{"compound": "YRu3P2", "space_group": "P6/mmm", "method": "r2SCAN", "unit cell volume [Å³]": 92.88, "number of atoms in the cell": 6}
{"compound": "Li4Cu2SbAsS8", "space_group": "#1", "method": "r2SCAN", "unit cell volume [Å³]": 325.4, "number of formula units Z": 1, "volume per atom [Å³]": 20.34}
{"compound": "LiBiO3", "space_group": "R-3c", "method": "r2SCAN", "unit cell volume (hexagonal axes) [Å³]": 355.7, "number of atoms in the cell": 30, "volume per atom [Å³]": 11.86}
{"compound": "211 MAX phase V2AlC", "method": "PBE", "unit cell volume (Z = 2) [Å³]": 96.00}
{"compound": "GeS2", "space_group": "#122", "method": "r2SCAN", "unit cell volume [Å³]": 290.7, "number of atoms in the cell": 12}
{"compound": "Sr2PbSnF8", "space_group": "#99", "method": "LDA", "unit cell volume (12 atoms) [Å³]": 179.5}
{"compound": "Li3SmTl4", "space_group": "#63", "method": "r2SCAN", "unit cell volume (32 atoms) [Å³]": 730.9}
{"compound": "Ba4BeHgAs4", "space_group": "#12", "method": "r²SCAN+rVV10", "unit cell volume [Å³]": 685.6, "number of atoms in the cell": 20}
{"compound": "Ba2ZrTiO6", "space_group": "#123", "method": "PET-MAD-S 1.6 (machine-learned potential)", "unit cell volume [Å³]": 137.7, "number of formula units Z": 1}
{"compound": "In3O5", "space_group": "#1", "method": "r2SCAN", "unit cell volume (80 atoms) [Å³]": 1059, "volume per atom [Å³]": 13.24}
{"compound": "fluorite-type CoSi2", "method": "HSEsol", "unit cell volume (12 atoms) [Å³]": 146.0}
{"compound": "LaTaN2S", "space_group": "P4mm", "method": "r2SCAN", "unit cell volume (5 atoms) [Å³]": 90.06}
{"compound": "Ba2ScNbO6", "space_group": "P4/mmm", "method": "MACE-MPA-0 (machine-learned potential)", "unit cell volume [Å³]": 145.7, "number of atoms in the cell": 10}
{"compound": "BaNd2CuO5", "space_group": "P4/mbm", "method": "r²SCAN+D3", "unit cell volume [Å³]": 260.3, "number of atoms in the cell": 18}
{"compound": "Ti3VGa2N2", "space_group": "#156", "method": "SG4", "unit cell volume (8 atoms) [Å³]": 98.65, "volume per atom [Å³]": 12.33}
{"compound": "Nb", "method": "EAM (force field)", "unit cell volume (2 atoms) [Å³]": 36.19}
{"compound": "TiNb2V2O6", "space_group": "Cmcm", "method": "r²SCAN+U", "unit cell volume (Z = 4) [Å³]": 474.3, "volume per atom [Å³]": 10.78}
{"compound": "NaHO", "space_group": "#129", "method": "r²SCAN+D4", "unit cell volume [Å³]": 60.39, "number of atoms in the cell": 6}
{"compound": "SrMnNiGe2", "space_group": "C2", "method": "PBEsol", "unit cell volume (Z = 6) [Å³]": 525.5, "volume per atom [Å³]": 17.52}
{"compound": "Mn2IrO6", "space_group": "#58", "method": "r²SCAN+U", "unit cell volume (Z = 2) [Å³]": 184.1}
{"compound": "K3RbCdP2", "space_group": "#160", "method": "rSCAN", "unit cell volume (hexagonal axes, Z = 3) [Å³]": 785.2}
{"compound": "EuB5O7F3", "space_group": "Cmc21", "method": "r2SCAN", "unit cell volume (64 atoms) [Å³]": 702.1}
{"compound": "Co4PtNi3", "space_group": "#160", "method": "r2SCAN", "unit cell volume (hexagonal axes, Z = 3) [Å³]": 275.2}
{"compound": "TcBe3", "space_group": "#194", "method": "r2SCAN", "unit cell volume (8 atoms) [Å³]": 76.24}
{"compound": "Cu2SnTe3", "space_group": "#9", "method": "r²SCAN+rVV10", "unit cell volume [Å³]": 677.5, "number of formula units Z": 4, "volume per atom [Å³]": 28.23}
{"compound": "Pb4SnS4Se", "space_group": "#166", "method": "r2SCAN", "unit cell volume (hexagonal axes) [Å³]": 803.2, "number of atoms in the cell": 30, "volume per atom [Å³]": 26.77}
{"compound": "CsKAuSb", "space_group": "#11", "method": "rev-vdW-DF2", "unit cell volume [Å³]": 302.1, "number of atoms in the cell": 8, "volume per atom [Å³]": 37.76}
{"compound": "ScRh3", "space_group": "Pm-3m", "method": "PBE+D3", "unit cell volume (4 atoms) [Å³]": 58.44}
{"compound": "Sc4NiTe", "space_group": "#11", "method": "r2SCAN", "unit cell volume (Z = 2) [Å³]": 252.2}
{"compound": "BAlNP", "space_group": "#160", "method": "LDA", "unit cell volume (hexagonal axes, Z = 3) [Å³]": 134.1, "volume per atom [Å³]": 11.18}
{"compound": "Np(P2S6)2", "space_group": "I41/a", "method": "r2SCAN", "unit cell volume (Z = 4) [Å³]": 1710, "volume per atom [Å³]": 25.14}
{"compound": "MgZnCd2O4", "space_group": "Amm2", "method": "SevenNet-l3i5 (machine-learned potential)", "unit cell volume [Å³]": 232.8, "number of formula units Z": 2, "volume per atom [Å³]": 14.55}